According to PET-OMat-S (machine-learned potential), TiVCr₂N₄ (Pmmm) has a volume of the conventional unit cell (8 atoms) of 71.94 Å³.
At the r2SCAN+D4 level, NbO2Br (P4mm) shows a unit cell volume of 338.1 Å³, a number of formula units Z of 4 and a volume per atom of 21.13 Å³.
According to r2SCAN meta-GGA, RuAl2 (P4/mmm) has a cell volume V of 49.99 Å³, a number of formula units Z of 1 and a volume per atom of 16.66 Å³.
At the r2SCAN meta-GGA level, Ag₁₂Ga₃Sn (P4/mmm) shows a conventional cell volume of 278.8 Å³ and a number of formula units Z of 1.